Cu$_{2}$SnTe$_{4}$Tl$_{2}$ in #42 / HSE06 / unit cell volume 1058 Å³ / number of atoms in the cell 36 / volume per atom 29.39 Å³
Ag$_{2}$CuMn$_{3}$ in #156 / PET-OMat-S (machine-learned potential) / unit cell volume 176.5 Å³ / number of atoms in the cell 12
Bi$_{2}$IInO$_{4}$ in #123 / r²SCAN / unit cell volume (Z = 1) 143.8 Å³
barium hexafluoroiridate(IV) in #166 / r²SCAN / unit cell volume (hexagonal axes, 24 atoms) 352.3 Å³
bcc chromium metal / PBEsol / unit cell volume (2 atoms) 22.23 Å³
molybdenum monocarbide in #216 / SevenNet-l3i5 (machine-learned potential) / unit cell volume (Z = 4) 103.7 Å³
Sr2AlNbO6 in Fm-3m / PBEsol / unit cell volume 468.9 Å³ / number of atoms in the cell 40
LiNaS in #129 / PBEsol / unit cell volume 103.5 Å³ / number of formula units Z 2
VZrSnSe6 in R3 / r²SCAN+rVV10 / unit cell volume (hexagonal axes, 27 atoms) 656.6 Å³
PbSnPAs in R3m / PBE / unit cell volume (hexagonal axes, Z = 3) 361.5 Å³
MnSe$_{4}$Tl$_{2}$ in #122 / r²SCAN / unit cell volume 887.9 Å³ / number of atoms in the cell 28 / volume per atom 31.71 Å³
tungsten(IV) chloride in #12 / r²SCAN0 / unit cell volume (Z = 4) 496.4 Å³
montroydite (HgO) in Pnma / LDA / unit cell volume (Z = 4) 114.0 Å³ / volume per atom 14.25 Å³
erniggliite (As$_{2}$S$_{6}$SnTl$_{2}$) / PBE / unit cell volume (Z = 1) 297.2 Å³ / volume per atom 27.02 Å³
La2Pd3GaSi4 in P-4m2 / r²SCAN / unit cell volume 184.6 Å³ / number of formula units Z 1
AgRu$_{3}$ in #139 / PBEsol / unit cell volume (Z = 2) 112.3 Å³
Al$_{4}$BaSe$_{7}$ in #7 / r²SCANh / unit cell volume 641.3 Å³ / number of formula units Z 2
SrMn2P4 in I4/mmm / r²SCAN / unit cell volume 251.9 Å³ / number of atoms in the cell 14
Cr$_{3}$N in #182 / PBEsol / unit cell volume 79.05 Å³ / number of atoms in the cell 8
rhombohedral S in R-3 / r²SCANh / unit cell volume (hexagonal axes) 461.5 Å³ / number of atoms in the cell 18
WMo2Si6 in C222 / PBE / unit cell volume (18 atoms) 245.9 Å³
BiF$_{6}$Fe in #148 / r²SCAN+U / unit cell volume (hexagonal axes) 364.8 Å³ / number of formula units Z 3
WAs2 in I4/mmm / PBE+D3(BJ) / unit cell volume (6 atoms) 104.5 Å³ / volume per atom 17.42 Å³
Br$_{2}$EuH$_{6}$N$_{2}$ in #12 / r²SCAN+rVV10 / unit cell volume 363.0 Å³ / number of formula units Z 2 / volume per atom 16.50 Å³